Compound & Symmetry & Theory & Unit cell volume [Å³] & Number of formula units Z & Volume per atom [Å³] \\
\hline
Ni8Rh4WNb3 & I4/mmm, no. 139 & MACE-MPA-0 (machine-learned potential) & 423.4 & 2 & 13.23 \\